Calculated properties

tetragonal BaSrZr2O6 (No. 107) | HSE06 (remark: without LO-TO splitting) | ω_max(Γ): 835 cm^-1